DFT results

- TaTe4(100) (P4/mcc) covered by Hf5Si3(10-11) (P63/mcm): r2SCAN+rVV10 separation work 2.00 J m-2, shortest interfacial contact distance 2.62 Å, contact potential Vc -1.19 eV
- GaZn3Cu6 [P21/m, monoclinic]: DFT (r2SCAN) bulk modulus B0 139 GPa
- Y5LaTe6 [C2/m, monoclinic]: r2SCAN+rVV10 electronic DOS at the Fermi energy 0.56 per eV per atom
- BaSi2TeO8 [C2/m]: DFT (r2SCAN) (remark: has imaginary modes) maximum imaginary frequency in the phonon spectrum (given as negative) -38 cm^-1, high-frequency edge of the phonon DOS 1133 cm^-1, frequency of the uppermost LO branch as q → 0 1133 cm^-1
- Ni3PdSi4 [Amm2, orthorhombic], +2% (100) biaxial strain: DFT (PBEsol) mean density of states in a window of roughly ±0.2 eV centred on EF 0.291 states/eV per atom, E(ε) − E(0) 5.219 meV atom⁻¹, average in-plane stress (σxx + σyy)/2 (tensile > 0) 3.396 GPa
- ordered Sr0.5Ca0.5PdP [P-3m1, trigonal]: DFT (r2SCAN) ε2 at 0.5 eV excluding the intraband (Drude) term 0.47, ε2 at 0.75 eV excluding the intraband (Drude) term 5.9, ε2 at 1 eV excluding the intraband (Drude) term 21, ε2 at 1.25 eV excluding the intraband (Drude) term 5.4, ε2 at 1.5 eV excluding the intraband (Drude) term 2.9, ε2 at 2 eV excluding the intraband (Drude) term 11
- Sr(SeH)Br [C2/m]: r2SCAN+rVV10 shifted to the HSE06 gap refractive index along the b axis at 589 nm 1.85, n(589 nm) at 34° from the a axis 1.86, RI at 589 nm (21° from the c axis) 1.88
- PtTl2Cs2O6 [C2/m, monoclinic]: DFT (r2SCAN) C11 153 GPa, C12 76.9 GPa, C13 30.3 GPa, C22 154 GPa, C23 29.4 GPa, C33 102 GPa
- Ca2HfBiO6 [C2/m]: SevenNet-0 (machine-learned potential) formation energy from the elements -2.59 eV per atom
- MoNbSe3Te [Pmn21, orthorhombic], nanosheet, 3L: r2SCAN+D3(BJ) cleavage energy Ecl 0.50 J m-2
- AgCuBa4Si6 [Fmm2, orthorhombic]: hybrid DFT (HSE06) formation energy from the elements -0.46 eV per atom
- Ir4MgLa2Ge3 [P-4m2, tetragonal]: DFT (r2SCAN) EFG Vzz (La) 5.28 ×10²¹ V/m², electric field gradient asymmetry η at the lanthanum nucleus 0.95, absolute value of the nuclear quadrupole coupling constant of lanthanum 26.3 MHz, highest NQR transition frequency for La 5.08 MHz, EFG Vzz (Mg) 0.10 ×10²¹ V/m², electric field gradient asymmetry η at the magnesium nucleus 0.00